DFT results

When F3O2Pd2 (C2/c) is calculated with DFT (r2SCAN), the CV,m at 50 K is 17.5 J/(mol K), the CV,m at 100 K is 55.3 J/(mol K), the CV,m at 200 K is 110.6 J/(mol K), the CV,m at 298 K is 138.6 J/(mol K), the CV,m at 600 K is 163.8 J/(mol K) and the CV,m at 1000 K is 170.8 J/(mol K).
When magnesium selenite (MgSeO3) (Pnma) is calculated with DFT (r2SCAN), the CV,m at 50 K is 9.5 J/(mol K), the CV,m at 100 K is 35.0 J/(mol K), the CV,m at 200 K is 73.5 J/(mol K), the CV,m at 298 K is 93.5 J/(mol K), the CV,m at 600 K is 115.0 J/(mol K) and the CV,m at 1000 K is 121.0 J/(mol K).
When trivanadium tetrasulfide (V3S4) (C2/m) is calculated with DFT (r2SCAN), the CV,m at 50 K is 18.9 J/(mol K), the CV,m at 100 K is 70.0 J/(mol K), the CV,m at 200 K is 131.6 J/(mol K), the CV,m at 298 K is 152.6 J/(mol K), the CV,m at 600 K is 168.7 J/(mol K) and the CV,m at 1000 K is 172.2 J/(mol K).
When kesterite copper zinc germanium sulfide (Cu2ZnGeS4) is calculated with DFT (r2SCAN), the CV,m at 50 K is 49.6 J/(mol K), the CV,m at 100 K is 104.0 J/(mol K), the CV,m at 200 K is 160.0 J/(mol K), the CV,m at 298 K is 180.0 J/(mol K), the CV,m at 600 K is 194.4 J/(mol K) and the CV,m at 1000 K is 197.6 J/(mol K).
When Ca2MnO4 (I41/acd) is calculated with r2SCAN+U, the CV,m at 50 K is 15.4 J/(mol K), the CV,m at 100 K is 53.2 J/(mol K), the CV,m at 200 K is 108.5 J/(mol K), the CV,m at 298 K is 135.8 J/(mol K), the CV,m at 600 K is 163.1 J/(mol K) and the CV,m at 1000 K is 170.1 J/(mol K).
When GaTeCl (Pnnm) is calculated with r2SCAN+rVV10, the CV,m at 50 K is 30.6 J/(mol K), the CV,m at 100 K is 51.9 J/(mol K), the CV,m at 200 K is 66.6 J/(mol K), the CV,m at 298 K is 70.8 J/(mol K), the CV,m at 600 K is 73.8 J/(mol K) and the CV,m at 1000 K is 74.4 J/(mol K).
We ran r2SCAN+rVV10 on Y3In3TiS8 (R-3m) and found that its CV,m at 50 K is 118 J/(mol K), its CV,m at 100 K is 231 J/(mol K), its CV,m at 200 K is 324 J/(mol K), its CV,m at 298 K is 350 J/(mol K), its CV,m at 600 K is 368 J/(mol K) and its CV,m at 1000 K is 372 J/(mol K).
When BaCu2Se2 (I4/mmm) is calculated with DFT (r2SCAN), the CV,m at 50 K is 66.0 J/(mol K), the CV,m at 100 K is 101.5 J/(mol K), the CV,m at 200 K is 118.0 J/(mol K), the CV,m at 298 K is 121.5 J/(mol K), the CV,m at 600 K is 124.0 J/(mol K) and the CV,m at 1000 K is 124.5 J/(mol K).
We ran DFT (r2SCAN) on AgPtF6 (P-1) and found that its CV,m at 50 K is 45.6 J/(mol K), its CV,m at 100 K is 89.6 J/(mol K), its CV,m at 200 K is 141.6 J/(mol K), its CV,m at 298 K is 166.4 J/(mol K), its CV,m at 600 K is 189.6 J/(mol K) and its CV,m at 1000 K is 196.0 J/(mol K).
We ran r2SCAN+rVV10 on SbSc3Te3 (I4_132) and found that its CV,m at 50 K is 66.5 J/(mol K), its CV,m at 100 K is 124.6 J/(mol K), its CV,m at 200 K is 158.9 J/(mol K), its CV,m at 298 K is 167.3 J/(mol K), its CV,m at 600 K is 172.9 J/(mol K) and its CV,m at 1000 K is 173.6 J/(mol K).
We ran DFT (r2SCAN) on CuO14S2Te2Tm2 (P-1) and found that its CV,m at 50 K is 74 J/(mol K), its CV,m at 100 K is 176 J/(mol K), its CV,m at 200 K is 298 J/(mol K), its CV,m at 298 K is 370 J/(mol K), its CV,m at 600 K is 464 J/(mol K) and its CV,m at 1000 K is 500 J/(mol K).
When AlMn3Te6 (Pm) is calculated with r2SCAN+rVV10, the CV,m at 50 K is 116 J/(mol K), the CV,m at 100 K is 186 J/(mol K), the CV,m at 200 K is 228 J/(mol K), the CV,m at 298 K is 239 J/(mol K), the CV,m at 600 K is 247 J/(mol K) and the CV,m at 1000 K is 248 J/(mol K).